monoclinic Cu2Ni2Fe5O12 (C2/m) by r²SCAN -> total spin moment 0.00 μB per formula unit
triclinic Tl4Cr8O25 (P1) by r2SCAN+U -> total spin moment 0.00 μB per formula unit
cubic RbICl2 (Pa-3) by r2SCAN+rVV10 -> total spin moment 0.00 μB per formula unit
orthorhombic V(OH)F (Pmn21) by r²SCAN -> total spin moment 0.00 μB per formula unit
monoclinic Ba2SiSe4 (P21/m) by r2SCAN+rVV10 -> total spin moment 0.00 μB per formula unit
tetragonal Na2ZnH4 (I4/mmm) by r2SCAN+rVV10 -> total spin moment 0.00 μB per formula unit
tetragonal V2SiN (P4/mmm) by GGA-PBEsol (remark: not the ground state) -> total spin moment 0.17 μB per formula unit
orthorhombic V3CrO8 (Immm) by r²SCAN (remark: another spin order may be lower) -> total spin moment 5.00 μB per formula unit